Compound, Space group, System, experimental value, Method, Remark, Result
Li2BaGeSe2S2, Fmm2, -, -, hybrid DFT (HSE06), -, calculated smallest direct gap 2.792 eV
fluorite-type lutetium dihydride, Fm-3m, -, Debye temperature 361 K, DFT (r2SCAN), "metallic, and in good metals electrons carry most of the heat", electronic thermal conductivity by Wiedemann Franz at 300 K 54 W/(m K); bulk over shear modulus 1.45; longitudinal sound speed 4.45 km/s; transverse sound speed 2.67 km/s; mean sound speed 2.95 km/s; Debye temperature 403 K; minimum lattice thermal conductivity 1.1 W/(m K)
Zr4V4Ni3Ru, Amm2, -, -, DFT (r2SCAN), -, mean field temperature 320 K
gamma-Ba4Ta2O9, P63/m, -, -, DFT (r2SCAN), -, distance to the next valence band 0.00 eV
Cs2CaVBr6, R-3m, -, -, r2SCAN+U+rVV10, -, electron density of states mass 8.3 m_e; effective density of conduction states at 300 K 6e+20 per cm³; distance to the next conduction band of its spin 0.00 eV; hole mass 20 m_e; hole density of states mass 8.5 m_e; effective density of valence states at 300 K 6.2e+20 per cm³
CrN (chromium mononitride), P63/mmc, -, -, GW (G₀W₀@r2SCAN), -, calculated band gap 1.47 eV
Ti3Cr2Si3, P63/mcm, -, -, DFT (r2SCAN), -, absorption of a small sphere in water (400 to 700 nm) 13 μm²/μm³; absorption of a small sphere in water (700 to 1350 nm) 4.1 μm²/μm³
Nb3TiCN2, Imm2, -, -, DFT (PBEsol), -, lowest optical phonon at the zone centre (negative if imaginary) 163.2 cm⁻¹; electron-phonon coupling constant λ 0.682; electrons' mean free path at 300 K 3.002 nm
(NH4)2CuF4·2H2O, C2/c, -, -, r2SCAN+rVV10, -, volume 7.6 Å³/atom
WAlO4, C2/m, "substitutional vanadium on the W site, 1 in 6", -, r2SCAN+D3(BJ)-ATM, -, net spin moment of the cell 1 μB; largest spin moment on one atom 0.817 μB
CrNbCN, P4/mmm, "P substituting for N, 1 in 8", -, BEEF-vdW, -, density of states within about 0.4 eV of the Fermi level 0.410 states/eV per atom; net spin moment of the cell 0.000 μB; largest spin moment on one atom 2.537 μB
ordered Ba0.25Sr0.75F2, Pm-3m, substitutional K on the Ba site (K_Ba), -, r2SCAN with HSE06 band edges, further charges may be stable, zero phonon line (electron capture at charge 0) 6.21 eV; relaxation energy (electron capture at charge 0) 3.06 eV; mean phonon energy (electron capture at charge 0) 44 meV; lower bound on the Huang Rhys factor (electron capture at charge 0) 69.2; classical barrier to nonradiative capture (electron capture at charge 0) 0.82 eV; emission peak if radiative (electron capture at charge 0) 3.16 eV
tetragonal Nb5Se4(110) on monoclinic BiVO4(11-1), -, -, -, r2SCAN+rVV10 with HSE06 band edges, this method failed a lab check: a barrier's change between two metals on one substrate, hole barrier 2.50 eV
K2Ni3F8, C2/m, at 300 K, -, r2SCAN+U, -, frequency below which heat is carried (50%) 48 cm-1; frequency below which heat is carried (90%) 134 cm-1
Bi6SbO12, R-3, -, -, DFT (r2SCAN), -, unscreened plasma energy of free electrons 1.32 eV; least unscreened plasma energy over polarisations 1.17 eV; lowest plasmon 0.71 eV; width of clear window above plasmon 0.48 eV; sunlight absorbed by an opaque piece 83 %; daylight through a 10 nm film 88 %
Ca3AsCl3, Pm-3m, "substitutional Li on the Ca site (Li_Ca), in the growth that favours it most", -, r2SCAN+rVV10 with HSE06 band edges, further charges may be stable, formation energy with Fermi level in mid gap 0.55 eV